Calculated properties

formula & space group & method & result \\
\hline
Gd2MnN3 & Immm & r²SCAN & electron effective mass along [100] 0.73 mₑ; electron effective mass along the c axis 0.99 mₑ; electron effective mass along b 2.0 mₑ \\
Lu4Zr3O12 & P-1 & r²SCAN & me* at 8° from b 3.9 mₑ; electron effective mass at 8° from the normal to the ab plane 15 mₑ; effective mass mn* for electrons 8° away from the a axis 42 mₑ \\
FeO8S2 & C2/m & r2SCAN+U+rVV10 & electron effective mass me* at 17° to [10−1] 2.1 mₑ; electron effective mass along b 9.1 mₑ \\
In2MnSSe3 & P1 & r2SCAN+rVV10 & electron effective mass me* at 10° to [101] 0.22 mₑ; me* at 8° from b 0.24 mₑ; electron effective mass me* at 20° to [11−1] 0.28 mₑ \\
S2SeSr6Te3 & C2/m & r2SCAN+rVV10 & effective mass mn* for electrons 4° away from the a axis 0.38 mₑ; electron effective mass along b 0.39 mₑ; electron effective mass at 4° from the normal to the ab plane 0.40 mₑ \\
CaCmV2O6 & Pc & r2SCAN+U & electron effective mass at 2° from the normal to the ab plane 1.6 mₑ; effective mass mn* for electrons 2° away from the a axis 4.5 mₑ; electron effective mass along b 6.0 mₑ \\
As2BaGe & C2/c & r2SCAN+rVV10 & electron effective mass at 2° from the normal to the ab plane 1.8 mₑ; effective mass of electrons in the plane perpendicular to that direction 0.30 mₑ \\
BiGd3O7 & P-1 & r²SCAN & me* at 32° from b 0.72 mₑ; effective mass mn* for electrons 28° away from the a axis 0.86 mₑ; effective electron mass at 42° to the b* axis 1.0 mₑ \\
C12H12Cl4N2Pd & P-1 & r2SCAN+rVV10 & me* at 25° from b 0.52 mₑ; electron effective mass me* at 14° to [11−1] 2.0 mₑ; electron effective mass me* at 6° to [101] 3.5 mₑ \\
F3InV & C2/m & r2SCAN+U+rVV10 & electron effective mass along b 0.36 mₑ; electron effective mass me* at 7° to [10−1] 2.0 mₑ; electron effective mass me* at 13° to [101] 3.5 mₑ \\
NP3Sr6 & R-3 & r2SCAN+rVV10 & electron eff. mass (ab plane) 0.28 mₑ; electron effective mass along the c axis 0.27 mₑ \\
F4NaNi & P2_1/c & r2SCAN+U & electron effective mass along the c axis 5.2 mₑ; electron effective mass along b 9.2 mₑ \\
CH5PO3N2 & P-1 & r2SCAN+rVV10 & effective mass mn* for electrons 18° away from the a axis 1.4 mₑ; electron effective mass me* at 24° to [011] 3.2 mₑ; electron effective mass me* at 13° to [1−11] 6.0 mₑ \\
Cl4F2ReTl2 & C2/m & r2SCAN+rVV10 & effective mass mn* for electrons 4° away from the a axis 4.2 mₑ; electron effective mass along b 4.7 mₑ; electron effective mass at 4° from the normal to the ab plane 17 mₑ \\
C15H14O4S & P-1 & r2SCAN+rVV10 & effective mass mn* for electrons 8° away from the a axis 13 mₑ; electron effective mass me* at 18° to [101] 30 mₑ \\
PuI3 (plutonium triiodide) & Cmcm & r2SCAN+rVV10 & electron effective mass along [100] 5.1 mₑ; electron effective mass along the c axis 8.9 mₑ \\